Simulation summary

Compound	Symmetry	Method	Debye characteristic temperature from elastic data [K]
Cs₂La₂TeSe₃	P3m1	PBEsol	183.1
BaSrAlNbO₆	F4̄3m	PET-OMAD-S (machine-learned potential)	592.2
KNaSnPbBr6	R3	PET-OMat-S (machine-learned potential)	109.9
Li3Sr3P2Sb	P-62m	PBEsol	339.6
Y4SnAsS2	P2/m	HSE06	347.8
NiAs-type RhBi	P6₃/mmc	PBEsol	238.3
AlBN₂	Pmc2₁	PET-OMAD-S (machine-learned potential)	1147
MgNbZnNi	F-43m	PBEsol	386.0